When AgPd(CO3)2 (space group P-1) is calculated with r²SCAN, the volume of the unit cell is 112.5 Å³ and the number of atoms in the cell is 10.
When Y₄RuNi₃ (space group P4/mmm) is calculated with HSE, the volume of the unit cell is 153.9 Å³, the number of formula units Z is 1 and the volume per atom is 19.23 Å³.
We ran SevenNet-0 (machine-learned potential) on CuPt-ordered GaP₀.₅As₀.₅ (space group R3m) and found that its unit cell volume (hexagonal axes) is 266.3 Å³ and its number of atoms in the cell is 12.
When V₂Cr₂GaAl (space group P3m1) is calculated with r²SCAN, the unit cell volume is 84.90 Å³, the number of formula units Z is 1 and the volume per atom is 14.15 Å³.
We ran GGA-PBEsol on Hf4Ni2AsP (space group P-1) and found that its volume of the conventional unit cell (16 atoms) is 260.0 Å³ and its volume per atom is 16.25 Å³.
We ran r²SCAN on NiZr₂N₂ (space group I4/mmm) and found that its volume of the unit cell is 120.7 Å³ and its number of atoms in the cell is 10.
When MgZnS₂ (space group R3m) is calculated with PET-OMAD-S (machine-learned potential), the unit cell volume (hexagonal axes) is 250.1 Å³ and the number of formula units Z is 3.
When CoNbCl₆ (space group R-3) is calculated with r2SCAN+U, the unit-cell volume (hexagonal axes, Z = 3) is 544.8 Å³ and the volume per atom is 22.70 Å³.
When ZrNbAg₆ (space group Amm2) is calculated with r²SCAN, the volume of the conventional unit cell is 868.8 Å³ and the number of formula units Z is 6.
When Pb₂HgSn₃Se₆ (space group C2/m) is calculated with r²SCAN, the cell volume is 676.5 Å³, the number of atoms in the cell is 24 and the volume per atom is 28.19 Å³.
When Fr₅InTe₄ (space group P-42m) is calculated with r2SCAN+rVV10, the unit cell volume is 573.9 Å³, the number of atoms in the cell is 10 and the volume per atom is 57.39 Å³.
When Ba₂WInO₆ (space group Fm-3m) is calculated with GGA-PBEsol, the unit cell volume is 558.4 Å³ and the number of atoms in the cell is 40.